[r2SCAN] Ca3BN3 [P4/mmm, #123], hole self-trapping (remark: no self-trapped carrier was found): self-trapping energy EST = 0.00 eV
[r²SCAN+rVV10] GeAsSe [Pnna, #52], hole self-trapping (remark: no self-trapped carrier was found): self-trapping energy EST = 0.00 eV
[r2SCAN] Mg6GeO8 [Fm-3m, #225], small electron polaron: self-trapping energy EST = 0.09 eV, Ec − Et = 1.87 eV, lattice distortion energy = 1.78 eV
[r2SCAN] ordered Ga0.75Al0.25N [Cm, #8], small electron polaron (remark: no self-trapped carrier was found): self-trapping energy EST = 0.00 eV
[r2SCAN] Bi3(TeO6)(BO3) [P63, #173], small electron polaron: self-trapping energy EST = 0.74 eV, Ec − Et = 2.24 eV, lattice distortion energy = 1.50 eV
[r²SCAN+rVV10] AgCu2NbSe4 [P-42m], self-trapped electron (remark: no self-trapped carrier was found): self-trapping energy EST = 0.00 eV
[r2SCAN] SrAg2SiS4 [I222, #23], small electron polaron (remark: no self-trapped carrier was found): self-trapping energy EST = 0.00 eV
[r2SCAN] Ca3Ge2As4 [P21/c, #14], small electron polaron (remark: no self-trapped carrier was found): self-trapping energy EST = 0.00 eV
[r²SCAN+rVV10] Bi3SbTe6 [R-3m, #166], small electron polaron (remark: no self-trapped carrier was found): self-trapping energy EST = 0.00 eV
[r²SCAN+rVV10] Cs5Nb2S4Cl9 [Immm], self-trapped electron: self-trapping energy EST = 0.69 eV, Ec − Et = 2.04 eV, lattice distortion energy = 1.35 eV, hopping activation energy Ea = 0.40 eV
[r2SCAN] Cu10Te4S13 [Cm, #8], hole self-trapping (remark: no self-trapped carrier was found): self-trapping energy EST = 0.00 eV
[r2SCAN] ullmannite-type IrSbSe [P213, #198], hole self-trapping (remark: no self-trapped carrier was found): self-trapping energy EST = 0.00 eV
[r²SCAN+rVV10] In2Te3 [I41md, #109], small electron polaron (remark: no self-trapped carrier was found): self-trapping energy EST = 0.00 eV
[r2SCAN] pyrite-type MgSe2 [Pa-3, #205], hole self-trapping (remark: no self-trapped carrier was found): self-trapping energy EST = 0.00 eV
[r²SCAN+rVV10] GaSe2 [P1, #1], hole self-trapping (remark: no self-trapped carrier was found): self-trapping energy EST = 0.00 eV
[r2SCAN] defect chalcopyrite ZnGa2Se4, hole self-trapping (remark: no self-trapped carrier was found): self-trapping energy EST = 0.00 eV